DFT results

At the r²SCAN level, monoclinic SrMg9Ga3 [C2/m, no. 12] shows a width of the photon-energy range with hyperbolic dispersion of 0.00 eV and an average interband ε₂ between 800 and 2500 nm of 65.
According to r²SCAN, orthorhombic Ti3ZnN [Cmcm, no. 63] has a width of the photon-energy range with hyperbolic dispersion of 0.00 eV and an average interband ε₂ between 800 and 2500 nm of 27.
At the r²SCAN level, monoclinic Mg2PtGe [P2_1/m, no. 11] shows a width of the photon-energy range with hyperbolic dispersion of 0.00 eV and an average interband ε₂ between 800 and 2500 nm of 27.
According to r²SCAN, tetragonal Hf3Cu4Si6 [I4/mmm, no. 139] has a width of the photon-energy range with hyperbolic dispersion of 0.00 eV and an average interband ε₂ between 800 and 2500 nm of 38.
According to r²SCAN, tetragonal BaLa5 [P4/mmm, no. 123] has a width of the photon-energy range with hyperbolic dispersion of 0.00 eV and an average interband ε₂ between 800 and 2500 nm of 55.
According to r²SCAN, Ba6MgZn5 [Cmmm] has a width of the photon-energy range with hyperbolic dispersion of 0.00 eV and an average interband ε₂ between 800 and 2500 nm of 23.
According to r²SCAN, hexagonal ZrAgIn [P6_3/mmc, no. 194] has a width of the photon-energy range with hyperbolic dispersion of 0.00 eV and an average interband ε₂ between 800 and 2500 nm of 21.
At the r²SCAN level, tetragonal Zn5Ga8Al [I-4, no. 82] shows a width of the photon-energy range with hyperbolic dispersion of 0.00 eV and an average interband ε₂ between 800 and 2500 nm of 107.